Compound  Space group  Case  Functional  Remark  Result
PtInAl  No. 62  -  r2SCAN  -  ρλ product along the least favorable axis 18.4 ×10⁻¹⁶ Ω m²
TiMn5Co6  No. 71  -  r2SCAN  metallic, and in good metals electrons carry most of the heat  K/G 1.81; P-wave velocity VP 6.52 km s⁻¹; vt 3.68 km s⁻¹; vm 4.09 km s⁻¹; Debye temperature 535 K; lower limit of lattice thermal conductivity 1.5 W/(m·K)
Mg6MnO8  No. 225  -  r2SCAN+U shifted to the HSE06 gap  -  refractive index n (λ → ∞) 1.84; electronic dielectric constant 3.40; refractive index n (λ = 589 nm) 1.89; Abbe number (νd) 28; threshold energy for direct absorption of 1 per micrometer 4.66 eV; calculated absorption threshold measured from the band-gap energy 0.14 eV
Rb2KAg3Bi2  No. 166  -  r2SCAN+rVV10  -  per-atom electron population of the occupied Bi(6s) states 1.8; bismuth 6s band centre (filled states only, valence band top at zero) -9.93 eV; per-atom electron population of the occupied Bi(6p) states 4.3; bismuth 6p band centre (filled states only, valence band top at zero) -1.04 eV
MnSb3  Pnma  -  r2SCAN  -  mean Bader charge on manganese atoms 0.66 e; mean Bader charge on antimony atoms -0.22 e
Ni12SiSb3  No. 123  -  r2SCAN  -  Fermi-level DOS projected onto Ni 3d orbitals (per eV per Ni atom) 0.81; Fermi-level DOS projected onto Si 3p orbitals (per eV per Si atom) 0.24; Fermi-level DOS projected onto Sb 5s orbitals (per eV per Sb atom) 0.021; Fermi-level DOS projected onto Sb 5p orbitals (per eV per Sb atom) 0.57
P42/mnm RuO2(110) on P63/mmc PdTe(10-10), fit 2  -  -  r2SCAN+rVV10  -  work of separation 0.850 J m⁻²; shortest interatomic distance across the interface 1.97 Å; ΔΦ (film relative to the substrate) 0.536 eV
Sr2MgNi3Sn4  No. 115  -  r2SCAN  -  distance between the nearest nickel and tin atoms 2.56 Å; distance between the nearest magnesium and tin atoms 2.76 Å; distance between the nearest strontium and tin atoms 3.40 Å
Ca8La12Fe8AgC12Sb7  No. 225  -  r2SCAN  -  bulk elastic modulus 64 GPa
Ti2Nb2C3  No. 12  -  PBEsol  -  volume 11.8 Å³ per atom
Mg3RhPd2In3  No. 189  -  r2SCAN  -  CIELAB lightness L* 81; CIELAB a* (+ red, − green) 2; CIELAB yellow-blue coordinate b* 8; CIELAB chroma C* 8
Sr2ZnRhO6  No. 14  -  r2SCAN and HSE06  -  centre of the most intense infrared absorption band 573 cm⁻¹; IR intensity of the most intense mode 2037 km/mol; total IR intensity 13364 km/mol; highest polar LO phonon frequency 707 cm⁻¹
ZnIn3AsSe4  No. 1  -  HSE06+SOC  -  intrinsic σ/τ along the most conductive axis at 900 K 0.00031 ×10¹⁸ per Ω m s; second-highest principal conductivity over scattering time at 900 K without doping 0.00027 ×10¹⁸ per Ω m s; smallest eigenvalue of the σ/τ tensor at zero doping and 900 K 0.00026 ×10¹⁸ per Ω m s
FeNiP  No. 129  -  r2SCAN  -  CIELAB lightness L* 78; CIELAB a* (+ red, − green) 3; CIELAB yellow-blue coordinate b* 2; CIELAB chroma C* 3
W–O glass (25 at.% W and 75 at.% O)  -  F_i, mean over sites  HSE06  this method failed its lab check; a learned potential made the glass  ε(-/0) − Ev 0.99 eV; Ec − ε(-/0) 2.78 eV
NH4Fe3(SO4)2(OH)6  No. 5  -  r2SCAN+U+rVV10  -  maximum spin moment within an atomic sphere 4.03 μB
Ba3Al2ThO8  P-3m1  -  r2SCAN  -  electron band mass 0.50 m0
C10H18O6Zn  No. 14  -  r2SCAN+SOC  -  r2SCAN band gap with spin-orbit coupling 3.20 eV
BaNiZrS3 (0 0 1)  No. 63  terminated by half a layer of BaNiS over S  r2SCAN  -  E_surf 0.72 J m⁻²
CsRbNiH6  No. 156  -  r2SCAN+rVV10  -  ΔEf -0.24 eV/atom
C14H20CoN18S2  No. 2  -  r2SCAN+rVV10  -  magnetic moment 0.05 μB/atom
BiPS4 (bismuth thiophosphate)  No. 73  -  SCAN  -  ΔEf -0.33 eV/atom
Cs2Ag2ZrS4  No. 21  -  r2SCAN+rVV10  -  per-atom electron population of the occupied Cs(5p) states 6.0; cesium 5p band centre (filled states only, valence band top at zero) -8.14 eV; per-atom electron population of the occupied Ag(4d) states 9.8; silver 4d band centre (filled states only, valence band top at zero) -3.33 eV; per-atom electron population of the occupied Zr(4d) states 2.9; per-atom electron population of the occupied S(3p) states 4.9
o-hafnia  No. 29  +1.12% shear strain between [010] and [001]  HSE06  -  mean nearest-neighbour distance 2.062 Å; minimum first-shell distance around Hf 2.031 Å; distance from hafnium to the furthest atom in its first coordination sphere 2.257 Å
ScSe2  No. 2  -  r2SCAN+rVV10 and r2SCAN  -  mean polar LO phonon energy 32 meV
V4CN  P21/c  -  r2SCAN  -  average volume of vanadium atoms by Bader partitioning 10.6 Å^3; average volume of carbon atoms by Bader partitioning 11.0 Å^3; average volume of nitrogen atoms by Bader partitioning 9.6 Å^3
ordered CaBr1.5Cl0.5  No. 12  -  r2SCAN+rVV10 shifted to the HSE06 gap  -  threshold energy for direct absorption of 1 per micrometer 6.31 eV; calculated absorption threshold measured from the band-gap energy 0.43 eV; threshold energy for direct absorption of 10 per micrometer 6.60 eV; optical absorption coefficient for vertical transitions at a wavelength of 589 nm 0.00 per μm; photovoltaic efficiency limit of a 0.5 μm film from direct optical transitions 0.0 %
Y2Ni4InSi3  No. 115  -  r2SCAN  -  reflectance at 450 nm 43 %; reflectance at 550 nm 45 %; reflectance at 633 nm 49 %; reflectance at 650 nm 48 %
TcNi2B2  C2/m  (100) surface, no spin  r2SCAN  -  electron work function 5.28 eV
MnV4Se8  No. 216  at 600 K  r2SCAN  -  median mean free path of heat carriers 66 nm; median phonon group velocity (heat-carrying modes) 2.3 km s⁻¹; thermal-conductivity-weighted median phonon lifetime 23 ps
SnTa3S6  No. 193  electrons in the conduction band  r2SCAN+SOC  The undoped crystal's own electrons and holes change the coefficient by 10 μV/K or more up to 10²¹ per cm³ at 300 K, up to 10²¹ at 600 K and up to 10²¹ at 900 K, and the second set's often at heavier doping and lower temperature too. Those values, of which some even have their sign reversed, hang on the overlap, and on giving electrons and holes the same relaxation time. r2SCAN can close a real gap. HSE06 gives these bands no gap  S (600 K, doping 1e+18 cm⁻³) 22 μV K⁻¹; S (600 K, doping 1e+19 cm⁻³) 22 μV K⁻¹; S (600 K, doping 1e+20 cm⁻³) 23 μV K⁻¹; S (600 K, doping 1e+21 cm⁻³) 28 μV K⁻¹
Pt (platinum)  -  dilute-limit Fe incorporation  r2SCAN  it replaces Pt  dissolution energy from the elemental solute -1.38 eV; heat of solution ΔH_sol at the solubility limit 0.14 eV; volume change of the host lattice -2.0 Å³ per solute atom; impurity moment μ_imp 3.6 μB